## TlAc3O3 (space group C2/m)
r2SCAN+rVV10 results
E above hull: 17 meV atom⁻¹
atomisation energy per atom: 5.95 eV per atom
Fermi-level density of states: 0.23 per eV per atom
γ_band: 3.78 mJ/(mol K²)
mass per unit volume: 8.89 g cm⁻³
formation energy with SOC: -2.769 eV per atom

## LaCuZn2 (space group F-43m)
r2SCAN results
E above hull: 150 meV atom⁻¹
atomisation energy per atom: 2.87 eV per atom
Fermi-level density of states: 0.37 per eV per atom
γ_band: 3.44 mJ/(mol K²)
mass per unit volume: 7.18 g cm⁻³

## CrRu5 (space group Cmmm)
PBEsol+DMFT results
linear specific heat coefficient γ: 22.362 mJ/(mol K²)

## LaScSe2 (space group R-3m)
r2SCAN results
E above hull: 42 meV atom⁻¹
atomisation energy per atom: 5.26 eV per atom
Fermi-level density of states: 0.56 per eV per atom
γ_band: 5.24 mJ/(mol K²)
mass per unit volume: 5.88 g cm⁻³

## Au2SnAs (space group R-3m)
r2SCAN results
E above hull: 112 meV atom⁻¹
atomisation energy per atom: 3.22 eV per atom
Fermi-level density of states: 0.42 per eV per atom
γ_band: 3.92 mJ/(mol K²)
mass per unit volume: 11.51 g cm⁻³
formation energy with SOC: 0.026 eV per atom

## CdSiAs2 (cadmium silicon arsenide) (space group P-4m2)
r2SCAN results
lowest zone-centre optic mode frequency (negative when imaginary): 54.74 cm⁻¹
isotropically averaged linear thermal expansion coefficient (TEC) at 300 K: 6.006 ppm/°C
average Grüneisen parameter at 300 K: 0.759
C_p at 300 K: 92.20 J/(mol K)
entropy S at T = 298.15 K: 135.44 J/(mol K)
experiment: CdSiAs2 (I-42d): standard entropy 150.8 J/(mol K)

## NiAgPt (space group Imma), at 4.5 GPa
PBEsol+DMFT results
linear specific heat coefficient γ: 40.86 mJ/(mol K²)

## Au10Al2Bi (space group Fmmm)
r2SCAN results
E above hull: 65 meV atom⁻¹
atomisation energy per atom: 3.46 eV per atom
Fermi-level density of states: 0.30 per eV per atom
γ_band: 9.2 mJ/(mol K²)
mass per unit volume: 15 g cm⁻³
formation energy with SOC: -0.096 eV per atom